Calculated properties

PBE predicts that orthorhombic NaBaBN₂ [Cmcm, orthorhombic] has a volume of the conventional unit cell of 353.4 Å³ and a number of atoms in the cell of 20. PET-MAD-S 1.6 (machine-learned potential) predicts that rhombohedral Hf₃W₃Sb₂ [R32, rhombohedral] has a volume of the conventional unit cell (hexagonal axes) of 445.2 Å³, a number of formula units Z of 3 and a volume per atom of 18.55 Å³. r²SCAN predicts that trigonal La₉Fe₂Sn₃ [P3̄m1, trigonal] has a volume of the conventional unit cell (Z = 1) of 424.0 Å³. SevenNet-l3i5 (machine-learned potential) predicts that CoCu2 [I4/mmm] has a volume of the conventional unit cell of 69.64 Å³ and a number of atoms in the cell of 6. PBEsol predicts that monoclinic Zr₄InGa [C2/m, monoclinic] has a volume of the conventional unit cell of 248.4 Å³, a number of formula units Z of 2 and a volume per atom of 20.70 Å³. r²SCAN predicts that rhombohedral LiGe₃SbTe₅ [R3m, rhombohedral] has a volume of the conventional unit cell (hexagonal axes, 30 atoms) of 842.4 Å³. EAM (force field) gives Fe2CoPd [P4/mmm] a volume of the conventional unit cell (Z = 1) of 49.49 Å³. r²SCAN gives tetragonal Ti₂ReB₂ [P4/mbm, tetragonal] a volume of the conventional unit cell (Z = 2) of 111.2 Å³.